Computed values

C2H2Cl2 in P21/c, no. 14
functional: rev-vdW-DF2
unit cell volume: 192.2 Å³
number of atoms in the cell: 12
volume per atom: 16.02 Å³

AgSeO4 in Pnma
functional: r²SCAN
unit cell volume (24 atoms): 355.0 Å³

SrSnO2S in P4/mmm, no. 123
functional: GGA-PBEsol
unit cell volume (Z = 1): 85.02 Å³

MnRu5 in Amm2, no. 38
functional: GGA-PBEsol
cell volume: 154.6 Å³
number of atoms in the cell: 12

BaMg2AuZn in I4mm, no. 107
functional: PET-OMat-S (machine-learned potential)
unit cell volume: 261.0 Å³
number of formula units Z: 2

Ge3SiO8 in C2/m, no. 12
functional: rigid-ion Morse (force field)
volume of the conventional unit cell: 219.3 Å³
number of atoms in the cell: 24

Ni6GeSe2 in I4mm
functional: r²SCAN
cell volume: 235.6 Å³
number of formula units Z: 2
volume per atom: 13.09 Å³

RuOs3 in Pmmn, no. 59
functional: r²SCAN
volume of the conventional unit cell: 111.0 Å³
number of atoms in the cell: 8
volume per atom: 13.88 Å³